First-principles data

| crystal | symmetry | case | functional | result |
|---|---|---|---|---|
| Mn7C3 | Pnma | neutral Mn vacancy (V_Mn), 8d site (0.25, 0.56, 0.02), Mn-rich conditions | r2SCAN | defect formation energy without geometry optimisation 1.69 eV; total magnetic moment change ΔM 4.9 μ_B |
| Ta7GdO19 | P-6c2 | neutral O vacancy (V_O), Wyckoff site 4h, x = 1/3, y = 2/3, z = 0.17, O-rich growth | r2SCAN | defect formation energy without geometry optimisation 5.59 eV; total magnetic moment change ΔM 0.0 μ_B |
| Zn2SiO4 | R-3 | neutral Zn vacancy, site 18f at 0.02 0.21 0.42, Zn-rich | r2SCAN | defect formation energy without geometry optimisation 7.55 eV; total magnetic moment change ΔM 2 μ_B |
| AuMg2Sr | Cmcm | neutral Au vacancy (V_Au), Au-rich regime | r2SCAN | defect formation energy without geometry optimisation 2.37 eV |
| A15 Zr3Au | Pm-3n | neutral Zr vacancy, Zr-rich | r2SCAN | defect formation energy without geometry optimisation 2.74 eV |
| Ni5SrP3 | Cmcm | neutral Ni vacancy (V_Ni), Wyckoff position 4a at (0, 0, 0), Ni-rich limit | r2SCAN | defect formation energy without geometry optimisation 1.12 eV; total magnetic moment change ΔM 0.0 μ_B |
| calciotantite (Ta4CaO11) | - | neutral Ta vacancy (V_Ta), 6g site at (0.64, 0, 0), under Ta-rich conditions | r2SCAN | defect formation energy without geometry optimisation 20.52 eV; total magnetic moment change ΔM 1 μ_B |
| InCuSeS | I212121 | neutral Se vacancy (V_Se), Se-rich regime | r2SCAN | defect formation energy without geometry optimisation 3.27 eV; total magnetic moment change ΔM 0.0 μ_B |